First-principles data

FeSTe (Pmn2_1), T/K = 600 by r²SCAN => 50% thermal conductivity accumulation frequency at 100 nm grain size 95 cm^-1, 90% thermal conductivity accumulation frequency at 100 nm grain size 179 cm^-1
Cl3Nd3O6U (P6_3/m), T/K = 300 by r²SCAN => 50% thermal conductivity accumulation frequency at 100 nm grain size 58 cm^-1, 90% thermal conductivity accumulation frequency at 100 nm grain size 424 cm^-1
FLuS (R-3m), T/K = 600 by r²SCAN => 50% thermal conductivity accumulation frequency at 100 nm grain size 63 cm^-1, 90% thermal conductivity accumulation frequency at 100 nm grain size 135 cm^-1
Ba7O21Ta4Ti2 (R-3m), T/K = 600 by r²SCAN => 50% thermal conductivity accumulation frequency at 100 nm grain size 62 cm^-1, 90% thermal conductivity accumulation frequency at 100 nm grain size 331 cm^-1
LaY3V4O16 (C222), at 300 K by r²SCAN => 50% thermal conductivity accumulation frequency at 100 nm grain size 76 cm^-1, 90% thermal conductivity accumulation frequency at 100 nm grain size 200 cm^-1
B2CaO6V (P-1), T/K = 300 by r2SCAN+U => 50% thermal conductivity accumulation frequency at 100 nm grain size 120 cm^-1, 90% thermal conductivity accumulation frequency at 100 nm grain size 279 cm^-1
BaIn2Se2Te2 (Cccm), T/K = 600 by r2SCAN+rVV10 => 50% thermal conductivity accumulation frequency at 100 nm grain size 30 cm^-1, 90% thermal conductivity accumulation frequency at 100 nm grain size 86 cm^-1
2H-copper indium oxide (P6_3/mmc), T/K = 300 by r²SCAN => 50% thermal conductivity accumulation frequency at 100 nm grain size 86 cm^-1, 90% thermal conductivity accumulation frequency at 100 nm grain size 192 cm^-1